Calculated properties

Within HSE06, strontium copper aluminum nitride (SrCuAlN) (P4/nmm) is found to have a cell volume V (8 atoms) of 138.9 Å³. Within PBEsol, cadmium zinc telluride (Cd5ZnTe6) (P31m) is found to have a unit cell volume of 396.4 Å³ and a number of atoms in the cell of 12. Within r²SCAN+U, cobalt palladium zirconium oxide (CoPd2ZrO6) (Imma) is found to have a unit cell volume (40 atoms) of 455.2 Å³ and a volume per atom of 11.38 Å³. Within r²SCAN, Cu2Ga2SeS3 (C2) is found to have a volume of the unit cell of 309.7 Å³ and a number of formula units Z of 2. Within PBEsol, barium aluminum tantalum oxide (Ba2AlTaO6) (Fm-3m) is found to have a cell volume of 500.7 Å³ and a number of formula units Z of 4. Within r²SCAN, ordered PbS0.25Se0.5Te0.25 (P4/mmm) is found to have a unit cell volume of 241.8 Å³, a number of atoms in the cell of 8 and a volume per atom of 30.23 Å³. Within MEAM (force field), the Fe-Ni compound Fe2Ni (C2/m) is found to have a unit cell volume of 69.98 Å³ and a number of atoms in the cell of 6. Within PBE+U, Sr2InMnO5 (Ima2) is found to have a unit cell volume of 518.8 Å³ and a number of atoms in the cell of 36. Within MACE-MPA-0 (machine-learned potential), NbCo2Si (Fm-3m) is found to have a cell volume of 197.1 Å³ and a number of formula units Z of 4. Within r²SCAN+rVV10, lithium calcium indium chloride (LiCa2InCl6) (R3) is found to have a unit cell volume (hexagonal axes) of 794.7 Å³ and a number of atoms in the cell of 30. Within PBEsol, ordered AlAs0.75P0.25 (P-43m) is found to have a volume of the conventional unit cell of 178.2 Å³ and a number of atoms in the cell of 8. Within r²SCAN, strontium indium aluminum sulfide (SrInAlS4) (P4/nbm) is found to have a volume of the conventional unit cell of 358.0 Å³ and a number of atoms in the cell of 14. Within r²SCAN, the Ta-Pt-Ga compound TaPtGa (F-43m) is found to have a volume of the unit cell of 217.9 Å³ and a number of atoms in the cell of 12. Within PBE, β-MoSi2 (P6222) is found to have a volume of the unit cell of 121.9 Å³, a number of atoms in the cell of 9 and a volume per atom of 13.54 Å³. Within LDA, the Pd-Hg compound Pd5Hg (C2/m) is found to have a cell volume of 356.9 Å³, a number of formula units Z of 4 and a volume per atom of 14.87 Å³. Within r²SCAN, RbAgHfTe2S (P2_1/m) is found to have a cell volume (Z = 2) of 353.0 Å³.